Computed values

Q: What does DFT (r2SCAN) give for Al3AsGa4P6 (No. 160) (in the In4Al3P6As lattice)?
A: The hole mass (harmonic mean over directions) is 0.264 m_e.

Task: estimate the SOGGA result for AlCOY (No. 166).
Answer: hole mass (harmonic mean over directions) 0.398 m_e

Task: estimate the DFT-LDA result for MgGeS2 (P63mc).
Answer: hole mass (harmonic mean over directions) 0.815 m_e

Q: What does DFT (r2SCAN) give for H4O2Pb2SSe (No. 7)?
A: The hole mass (harmonic mean over directions) is 0.729 m_e.

Q: What does DFT (r2SCAN) give for LiSTeY (No. 156)?
A: The hole mass (harmonic mean over directions) is 0.408 m_e.

Task: estimate the DFT (r2SCAN) result for ScBiO4 (Cmmm).
Answer: hole mass (harmonic mean over directions) 1.659 m_e and median energy of the optical transitions 6.583 eV

Task: estimate the PBEsol+D3 result for Cd4Mg3S5Se2 (No. 160).
Answer: hole mass (harmonic mean over directions) 0.494 m_e

Task: estimate the mBJ result for CaHMgP (No. 129).
Answer: hole mass (harmonic mean over directions) 1.034 m_e